Computed values

| Crystal | Symmetry | Functional | Remark | Result |
|---|---|---|---|---|
| CdCa2O3 | Cmcm, no. 63 | DFT-HSE06 | - | net magnetic moment 0.00 μB per formula unit |
| Mn2Zr Laves phase | - | LAK | doubtful; other calculations of this phase find no net moment | magnetic moment per formula unit 2.65 μB |
| Pt3Np | P6_3/mmc, no. 194 | DFT-PBEsol | - | magnetic moment 3.01 μB per formula unit |
| Rb2TeO3 | P2_1/c, no. 14 | r2SCAN+rVV10 | - | magnetic moment 0.00 μB per formula unit |
| MnCo4Al5 | P4/m | DFT-r2SCAN | the magnetic order is undecided | magnetic moment 1.39 μB/formula unit |
| AgCsI2 | P4/nmm, no. 129 | r2SCAN+rVV10 | - | total magnetic moment per formula unit 0.00 μB |
| MnPdPtO6 | P312 | DFT (LDA) | another spin order may be lower | total spin moment 3.00 μB/formula unit |
| FeCoNa2F6 | C2/m, no. 12 | HSE03 | another spin order may be lower | net magnetic moment 7.0 μB/formula unit |
| PaVO4F | C2/m | DFT-r2SCAN | - | magnetic moment 0.00 μB per formula unit |
| LiCrTi2O6 | R3 | DFT-r2SCAN | - | net magnetic moment 0.00 μB per formula unit |
| Hf3Lu2 | Cmme, no. 67 | DFT-r2SCAN | the magnetic order is undecided | magnetic moment per formula unit 0.3 μB |
| SnFeLaO5 | Pbam, no. 55 | r2SCAN+U+rVV10 | - | net moment 0.00 μB/formula unit |
| WTa2 | I4/mmm, no. 139 | DFT-r2SCAN | - | total spin moment per formula unit 0.00 μB |
| Ga2Mg | Imma, no. 74 | DFT-r2SCAN | - | magnetic moment 0.00 μB/formula unit |
| Zr2Al | I4/mcm | DFT-r2SCAN | - | M_tot per f.u. 0.00 Bohr magnetons |
| MoB3 | P-6m2, no. 187 | DFT-PBEsol | - | net magnetic moment 0.00 μB per formula unit |
| IrMnLiO6 | P312, no. 149 | DFT-PBEsol | doubtful; another spin order may be lower | total magnetic moment 1.13 μB per formula unit |
| L12 Pd3Fe | Pm-3m | DFT-PBEsol | - | magnetic moment 4.34 μB/formula unit |
| TiZrScAgTe6 | P1, no. 1 | DFT-r2SCAN | - | net moment per formula unit 0.00 μB |
| O12Al12F48 | P-1, no. 2 | r2SCAN+rVV10 | the magnetic order is undecided | total magnetic moment 0.17 μB per formula unit |
| BaCu3Ti4O12 | Im-3 | DFT-r2SCAN | - | total spin moment 0.00 μB per formula unit |
| AlMoO4H2 | Fdd2, no. 43 | DFT-r2SCAN | - | magnetic moment 0.00 μB/formula unit |
| AlSe | R3m | DFT-HSE06 | - | magnetic moment per formula unit 0.00 μB |
| Ta2Te3 | R-3m, no. 166 | r2SCAN+rVV10 | - | total spin moment per formula unit 0.00 μB |